Computed values

Q: What does DFT-r2SCAN give for Sr3MgGeP4 (P-42m)?
A: The volume of the unit cell is 281.5 Å³ and the number of formula units Z is 1.

Task: estimate the DFT-r2SCAN result for Ti₄Pt₂SiGe₃ (No. 38).
Answer: volume of the unit cell (20 atoms) 309.2 Å³ and volume per atom 15.46 Å³

Q: What does DFT-r2SCAN give for zircon-type LaVO₄?
A: The volume of the unit cell is 364.6 Å³ and the number of atoms in the cell is 24.

Q: What does MACE-MPA-0 (machine-learned potential) give for Zr3Mn2Pd (P4/mmm)?
A: The volume of the unit cell (6 atoms) is 103.3 Å³.

Task: estimate the DFT-r2SCAN result for Ca₃Cu₂Zn (No. 123).
Answer: volume of the unit cell (6 atoms) 136.9 Å³

Q: What does DFT-r2SCAN give for CrSb₂ (No. 15)?
A: The volume of the unit cell (Z = 4) is 305.9 Å³.

Task: estimate the MS-PBEl result for V₂In (No. 139).
Answer: volume of the unit cell 95.70 Å³ and number of atoms in the cell 6

Q: What does DFT-PBEsol give for Ta₃Nb₂W (No. 65)?
A: The volume of the unit cell (Z = 2) is 206.6 Å³.

Q: What does DFT-PBEsol give for V₅S₄ (No. 87)?
A: The volume of the unit cell (18 atoms) is 246.6 Å³.

Task: estimate the DFT-r2SCAN result for Ta3B8 (Fmmm).
Answer: volume of the unit cell 421.1 Å³, number of atoms in the cell 44 and volume per atom 9.570 Å³

Task: estimate the DFT-PBE result for Al₁₀Ga₂C₃ (No. 5).
Answer: volume of the unit cell (Z = 2) 588.1 Å³

Q: What does DFT-r2SCAN give for ScSbO₃ (No. 12)?
A: The volume of the unit cell (Z = 4) is 281.2 Å³.

Task: estimate the DFT-r2SCAN result for Li10Se4S (R-3m).
Answer: volume of the unit cell (hexagonal axes) 781.2 Å³ and number of formula units Z 3

Q: What does r2SCAN+rVV10 give for CuI₂Cl (No. 11)?
A: The volume of the unit cell is 234.9 Å³, the number of atoms in the cell is 8 and the volume per atom is 29.36 Å³.

Q: What does DFT-r2SCAN give for InAl₂Sb₃ (No. 44)?
A: The volume of the unit cell (12 atoms) is 375.3 Å³.

Task: estimate the PET-MAD-S 1.6+D3(BJ) (machine-learned potential) result for InGa5SbAs5 (P3m1).
Answer: volume of the unit cell 292.1 Å³, number of formula units Z 1 and volume per atom 24.34 Å³

Q: What does revPBE+D3 give for L12 LuPt₃?
A: The volume of the unit cell is 64.76 Å³ and the number of atoms in the cell is 4.

Q: What does DFT-r2SCAN give for NaZr₈Al₂Bi₄N₄ (No. 6)?
A: The volume of the unit cell is 380.6 Å³, the number of atoms in the cell is 19 and the volume per atom is 20.03 Å³.

Task: estimate the DFT-r2SCAN result for Sr2InTaO6 (P21/c).
Answer: volume of the unit cell (20 atoms) 271.2 Å³

Task: estimate the DFT (LDA) result for HgPb₄S₃Se₂ (No. 139).
Answer: volume of the unit cell (Z = 2) 511.3 Å³

Task: estimate the DFT-PBEsol result for V₅W₂ (No. 166).
Answer: volume of the unit cell (hexagonal axes, 21 atoms) 287.6 Å³ and volume per atom 13.70 Å³

Task: estimate the DFT-PBEsol result for TaNbRu (I4mm).
Answer: volume of the unit cell 97.18 Å³, number of formula units Z 2 and volume per atom 16.20 Å³

Q: What does SevenNet-l3i5 (machine-learned potential) give for BaSi₂ (No. 212)?
A: The volume of the unit cell is 310.5 Å³ and the number of formula units Z is 4.

Task: estimate the PET-OMAD-S (machine-learned potential) result for Hf₂VIrO₈ (No. 35).
Answer: volume of the unit cell 269.3 Å³ and number of atoms in the cell 24